crystal	space group	method	result
ZrNiBaS3	Cmcm, no. 63	DFT-r2SCAN	mean Bader charge (Ba) 1.44 e; mean Bader charge (Ni) 0.26 e; mean Bader charge (Zr) 2.05 e; mean Bader charge (S) -1.25 e
MnSrS2	Cmcm, no. 63	DFT-r2SCAN	mean Bader charge (Sr) 1.56 e; mean Bader charge (Mn) 1.16 e; mean Bader charge (S) -1.36 e
Na2LiScCl6	R3	DFT-r2SCAN	mean Bader charge (Na) 0.89 e; mean Bader charge (Li) 0.92 e; mean Bader charge (Sc) 2.03 e; mean Bader charge (Cl) -0.79 e
IrLa	P63/mmc, no. 194	DFT-r2SCAN	mean Bader charge (La) 1.41 e; mean Bader charge (Ir) -1.41 e
CdAg2Ca5	I4/mcm, no. 140	DFT-r2SCAN	mean Bader charge (Ca) 1.25 e; mean Bader charge (Ag) -1.80 e; mean Bader charge (Cd) -2.66 e
Zn4Ag4La3	Immm, no. 71	DFT-r2SCAN	mean Bader charge (La) 1.46 e; mean Bader charge (Ag) -0.71 e; mean Bader charge (Zn) -0.39 e
GaCeTe2	P21/m, no. 11	r2SCAN+rVV10	mean Bader charge (Ce) 1.61 e; mean Bader charge (Ga) 0.28 e; mean Bader charge (Te) -0.95 e
CaYIrGa	Amm2	DFT-r2SCAN	mean Bader charge (Ca) 1.33 e; mean Bader charge (Y) 1.61 e; mean Bader charge (Ir) -2.15 e; mean Bader charge (Ga) -0.79 e